* nordenskiöldine (CaSn(BO3)2), O_i center: r2SCAN with HSE06 band edges (remark: further charges may be stable) ε(+/0) − E_v 0.89 eV, E_c − ε(+/0) 4.99 eV, ε(0/-) − E_v 2.92 eV, E_c − ε(0/-) 2.96 eV, ε(-/2-) − E_v 3.29 eV, E_c − ε(-/2-) 2.59 eV
* ZnCoF6 (R-3): r2SCAN+U average second-order on-site IFC of Zn atoms 157 N/m, average second-order on-site IFC of Co atoms 685 N/m, average second-order on-site IFC of F atoms 151 N/m
* Ca2SnVO6 (P21/c), at 600 K: r2SCAN+U cutoff frequency for 50% of the phonon heat transport 87 cm-1, cutoff frequency for 90% of the phonon heat transport 256 cm-1
* Ag3AsO4 (C2/c): DFT (r2SCAN) ε_∞ 5.05, lattice contribution to the static dielectric constant 4.57, RI 2.25, n_max − n_min 0.065, normal-incidence reflectance below the band gap 0.147, electronic polarizability 16.1 Å³ per formula unit
* SrCa2As2 (P-3m1): DFT (r2SCAN) unit cell dimension a 4.811 angstrom, unit-cell parameter c 7.634 angstrom, crystallographic density D_x 3.447 g/cc, average nearest-neighbor distance 2.990 angstrom
* SrAu4GaAl8 (P4mm): DFT (r2SCAN) (ρλ)_max (worst transport axis) 38.1 ×10⁻¹⁶ Ω m²
* Hg2SSe (I-42d): PET-OMat-S (machine-learned potential) wavenumber of the lowest-lying optical phonon at the Brillouin zone centre (negative if imaginary) 22.40 cm-1
* GaS (C2/m): r2SCAN+rVV10 second-order elastic constant C44 18.4 GPa, second-order elastic constant C55 20.5 GPa, second-order elastic constant C66 21.8 GPa, second-order elastic constant C15 12.5 GPa, second-order elastic constant C25 10.7 GPa, second-order elastic constant C35 21.0 GPa
* Mg2PdIn5 (Cmcm): DFT (r2SCAN) ω_p 5.80 eV, r.m.s. Fermi speed 9.26 ×10⁵ m/s, ρλ 14.5 ×10⁻¹⁶ Ω m², min. plasma freq. 4.18 eV, highest plasma frequency ω_p in any direction 7.36 eV, electrical resistivity times electron mean free path (ρ·λ) for transport along the best axis 9.45 ×10⁻¹⁶ Ω m²
* K2ZnBr3Cl (P2_1/m): hybrid DFT (HSE06) theoretical smallest direct band-gap energy E_g,dir 5.08 eV, theoretical electronic band gap E_g with SOC included 5.02 eV
* Li4Mo5O17 (P-1): DFT (r2SCAN) ΔE_f -2.2 eV atom⁻¹
* YHfAu6 (Pmm2): DFT (r2SCAN) average Bader charge of Y 1.86 e, average Bader charge of Hf 1.95 e, average Bader charge of Au -0.63 e
* HgAsS2Br (P21/m): r2SCAN+rVV10 E above hull 54 meV/atom, cohesive energy of the solid 2.55 eV atom⁻¹, crystallographic density D_x 5.32 g/cc, ΔH_f (incl. SOC) -0.261 eV atom⁻¹
* SrFeNpO5 (C2/c): r2SCAN+U shifted to the HSE06 gap 589 nm refractive index for polarization 27° off the c-axis 2.37, refractive index n at 49° from [100] (λ = 589 nm) 2.40, index of refraction for b-polarized light (589 nm) 2.64
* Ca3Pt2P4 (C2/m): DFT (r2SCAN) average Bader charge of Ca 1.45 e, average Bader charge of Pt -0.97 e, average Bader charge of P -0.60 e
* P213 ZrOS(100) on P-3m1 SrMg2Sb2(0001): r2SCAN+rVV10 with HSE06 band edges valence band discontinuity ΔE_v (positive if higher in ZrOS) -2.27 eV, conduction band discontinuity ΔE_c (positive if higher in ZrOS) -0.0862 eV
* HfNi4Ir (F-43m): DFT (r2SCAN) DOS at E_F with SOC 0.53 per eV per atom, E_coh with spin-orbit coupling 5.53 eV atom⁻¹
* CVMo (P-3m1), SL with (m, n) = (4, 4): PET-MAD-S 1.6 (machine-learned potential) ΔE_f -0.3 eV atom⁻¹
* cubic GaN, v_N center: r2SCAN with HSE06 band edges zero-phonon line for electron capture in charge state +2 2.71 eV, lattice relaxation energy for electron capture by the +2 charge state 0.84 eV, mean phonon energy E_ph for capture of an electron by the +2 charge state 38 meV, lower bound on the Huang–Rhys factor S for electron capture in charge state +2 21.8, classical barrier for nonradiative electron capture in the +2 charge state 1.05 eV, peak photon energy emitted if electron capture by the +2 charge state is radiative 1.87 eV
* orthorhombic CuGeO3, Ag_Ge center, sublattice concentration 1/8: r2SCAN+rVV10 (remark: not the ground state) net spin magnetization integrated over the cell 5.003 μB, maximum atom-resolved spin moment 0.698 μB
* Sc3TaRh4 (P4/mmm): DFT (r2SCAN) ε″ (interband, 0.5 eV) 89, ε″ (interband, 0.75 eV) 58, ε″ (interband, 1 eV) 29, ε″ (interband, 1.25 eV) 24, ε″ (interband, 1.5 eV) 18, ε″ (interband, 2 eV) 11
* Na2YScTe4 (P2/m): PET-OMat-S (machine-learned potential) average volume per atom 31 A^3/atom
* LaGaIrO6 (P-31c): DFT (r2SCAN) La-projected ⟨ω_ph⟩ 109 cm-1, Ga-projected ⟨ω_ph⟩ 221 cm-1, Ir-projected ⟨ω_ph⟩ 200 cm-1, O-projected ⟨ω_ph⟩ 435 cm-1
* GeP (R-3m), T/K = 600: r2SCAN+rVV10 cutoff frequency for 50% of the phonon heat transport 77 cm-1, cutoff frequency for 90% of the phonon heat transport 143 cm-1